Simulation summary

With DFT (PBEsol), we obtain for hexagonal BaSrPt8B2 [P6/mmm] a density of states within about 0.4 eV of the Fermi level of 0.511 states/eV per atom. With SCAN, we obtain for orthorhombic YNiIn2 [Cmcm] a density of states within about 0.4 eV of the Fermi level of 0.427 states/eV per atom. Calculations on hexagonal NbTe2 [P-6m2] (uniaxial strain ε = -3% along [1-100]) with rVV10 yield a density of states within about 0.4 eV of the Fermi level of 0.819 states/eV per atom, an energy relative to the unstrained cell of 6.068 meV/atom and a uniaxial stress, positive in tension of -2.465 GPa. Calculations on a neutral Sb monovacancy (V_{Sb}) (4-fold site) in tetragonal Ba2ScPd4Sb3 [P-4m2] (30-atom simulation cell) with r2SCAN+SOC yield a density of states within about 0.4 eV of the Fermi level of 0.606 states/eV per atom. With SOGGA, we obtain for trigonal Sr2LaRu3O9 [P-3m1] a density of states within about 0.4 eV of the Fermi level of 0.592 states/eV per atom, a spin polarisation near the Fermi level of -17.36 % and a largest spin moment on one atom of 0.959 μB. Calculations on CoAl6Ge2 [P-62m] (P-62m order with 42% unlike pairs) with LAK yield a density of states within about 0.4 eV of the Fermi level of 0.350 states/eV per atom. With DFT (PBEsol), we obtain for a neutral N interstitial in TiWAl6 [C2/m] (24-atom cell) a density of states within about 0.4 eV of the Fermi level of 0.358 states/eV per atom. Calculations on monoclinic V6Ga2CN [C2/m] with r2SCAN meta-GGA yield a density of states within about 0.4 eV of the Fermi level of 0.682 states/eV per atom and an energy of mixing from V3GaC and V3GaN in the Cmcm structure of -2.133 meV/atom. Calculations on tetragonal FePdCu2 [I-4m2] (120° spin spiral) with DFT (PBEsol) yield a density of states within about 0.4 eV of the Fermi level of 0.822 states/eV per atom, a largest spin moment on one atom of 2.926 μB and an energy relative to the parallel start of 71.40 meV per Fe atom. Calculations on tetragonal MgLa2C2 [I4/mmm] with rMGGAC yield a density of states within about 0.4 eV of the Fermi level of 0.593 states/eV per atom. With r2SCAN meta-GGA, we obtain for a substitutional P impurity at the Te site (P_{Te}) in NaCl-type GaTe (site fraction 1/16) a density of states within about 0.4 eV of the Fermi level of 0.362 states/eV per atom. With r2SCAN meta-GGA, we obtain for tetragonal MnCo7 [P4/mmm] a density of states within about 0.4 eV of the Fermi level of 0.842 states/eV per atom, a spin polarisation near the Fermi level of -61.87 % and a largest spin moment on one atom of 3.637 μB. With rev-vdW-DF2, we obtain for monoclinic TaSn3Te5SSe2 [Pm] a density of states within about 0.4 eV of the Fermi level of 0.466 states/eV per atom and an energy of mixing from TaSn3S6Se2 and TaSn3Te6Se2 in the Pm structure of -12.56 meV/atom. Calculations on rhombohedral CoPdGe2Si2 [R3m] with r2SCAN meta-GGA yield a density of states within about 0.4 eV of the Fermi level of 0.241 states/eV per atom. Calculations on Ti4SiC3 MAX phase with r2SCAN meta-GGA yield a density of states within about 0.4 eV of the Fermi level of 0.265 states/eV per atom. Calculations on a neutral B-on-Ni antisite (12-fold site) in Ni6BSi2 [P31m] (27-atom cell) with r2SCAN meta-GGA yield a density of states within about 0.4 eV of the Fermi level of 0.303 states/eV per atom. With LDA (VWN), we obtain for Rh2Zn [I4/mmm] a density of states within about 0.4 eV of the Fermi level of 1.157 states/eV per atom. Calculations on tetragonal NbWFe2Co8 [P-4m2] ((2+2) SL) with r2SCAN meta-GGA yield a density of states within about 0.4 eV of the Fermi level of 1.062 states/eV per atom, a spin polarisation near the Fermi level of -52.09 % and a largest spin moment on one atom of 2.880 μB. With r2SCAN meta-GGA, we obtain for tetragonal Sc2MnAgC [P4/mmm] (uniaxial strain ε = +1% along [001]) a density of states within about 0.4 eV of the Fermi level of 0.480 states/eV per atom, a highest zone-centre vibration of the computed cell of 692.7 cm⁻¹, a largest spin moment on one atom of 3.142 μB, an energy relative to the unstrained cell of 1.079 meV/atom and a uniaxial stress, positive in tension of 2.090 GPa. Calculations on tetragonal Ti4NiCo [P4/mmm] with SOGGA yield a density of states within about 0.4 eV of the Fermi level of 0.945 states/eV per atom, a spin polarisation near the Fermi level of -0.94 % and a largest spin moment on one atom of 0.449 μB. Calculations on Sn2PbSi3C4Ge2 [P1] with DFT (PBEsol) yield a density of states within about 0.4 eV of the Fermi level of 0.242 states/eV per atom. With r2SCAN meta-GGA, we obtain for cubic Fe12Pd3Pt [Im-3m] a density of states within about 0.4 eV of the Fermi level of 0.877 states/eV per atom, a spin polarisation near the Fermi level of -71.91 %, a largest spin moment on one atom of 3.080 μB, an orbital moment of the most magnetic element of 0.051 μB and an energy of mixing from Fe3Pt and Fe3Pd in the Pm-3m structure of -1.408 meV/atom. Calculations on tetragonal Ca3Fe2O5I2 [I4/mmm] with mBEEF yield a density of states within about 0.4 eV of the Fermi level of 0.188 states/eV per atom, a spin polarisation near the Fermi level of -58.94 % and a largest spin moment on one atom of 3.979 μB. Calculations on tetragonal FeIr3 [P4/mmm] ((110) in-plane biaxial strain of +3.6%, no out-of-plane cell relaxation) with r2SCAN meta-GGA yield a density of states within about 0.4 eV of the Fermi level of 0.998 states/eV per atom, a highest zone-centre vibration of the computed cell of 184.2 cm⁻¹, a largest spin moment on one atom of 3.388 μB, an energy relative to the unstrained cell of 73.88 meV/atom and a mean in-plane stress, positive in tension of 21.56 GPa. With HSE06 hybrid DFT, we obtain for a substitutional Na impurity at the Nb site (Na_{Nb}) in trigonal Nb2C [P-3m1] (site fraction 1/18) a density of states within about 0.4 eV of the Fermi level of 0.315 states/eV per atom. With HSE12s, we obtain for tetragonal Rh3CuAl2 [P4/mmm] a density of states within about 0.4 eV of the Fermi level of 0.320 states/eV per atom. Calculations on orthorhombic Fe2GeO5 [Cmcm] with WC yield a density of states within about 0.4 eV of the Fermi level of 0.495 states/eV per atom, a spin polarisation near the Fermi level of -10.70 % and a largest spin moment on one atom of 3.785 μB. Calculations on a substitutional Y impurity at the Ti site (Y_{Ti}) (site 3 of 3) in monoclinic Ba2Ti6O13 [C2/m] (site fraction 1/12) with r2SCAN meta-GGA yield a density of states within about 0.4 eV of the Fermi level of 0.300 states/eV per atom. With DFT (PBEsol), we obtain for tetragonal CrPd8 [I4/mmm] (alternating spin-up and spin-down (110) planes) a density of states within about 0.4 eV of the Fermi level of 1.353 states/eV per atom, a largest spin moment on one atom of 2.540 μB and an energy relative to the ferromagnetic start of -0.11 meV per Cr atom. With DFT (PBEsol), we obtain for a substitutional C impurity at the N site (C_{N}) in cubic La6In2N [Fm-3m] (site fraction 1/4) a density of states within about 0.4 eV of the Fermi level of 1.031 states/eV per atom. With DFT (PBEsol), we obtain for hexagonal Pu2Ir3Rh3B4 [P6/mmm] ((2+2) SL) a density of states within about 0.4 eV of the Fermi level of 1.062 states/eV per atom, a spin polarisation near the Fermi level of 74.46 % and a largest spin moment on one atom of 4.827 μB. Calculations on tetragonal Ir3InAl2 [P4/mmm] with WC (remark: doubtful) yield a density of states within about 0.4 eV of the Fermi level of 0.254 states/eV per atom.